First-principles data

formula, space group, method, remark, total magnetic moment per formula unit [μB]
CuS2, Pa-3, r2SCAN+rVV10, -, 0.00
tetragonal Y-Ti-Nb compound YTi2Nb, "P4/mmm, #123", r2SCAN, -, 0.00
trigonal WTeS, "P-3m1, #164", r2SCAN+D4, -, 0.00
orthorhombic LiNpSb2O8, "Cmmm, #65", r2SCAN, -, 2.00
orthorhombic sodium americium sulfide (NaAm2S3), "Immm, #71", r2SCAN, -, 13.00
monoclinic AgAl2PSeS, "C2, #5", HSE06, -, 0.00
cubic zirconium aluminum oxide (Zr3AlO), "Pm-3m, #221", PBEsol, -, 0.00
FeIrPtNi, P2/m, LDA, not the ground state, 3.59
ZnBe2N2, R-3m, r2SCAN, -, 0.00
LiVP2O7, P21, r2SCAN+U, -, 2.00
NaLiCu2O4, P2/m, r2SCAN+U, -, 0.00
FePdF6, R-3, r2SCAN+U, the magnetic order is undecided, 4.0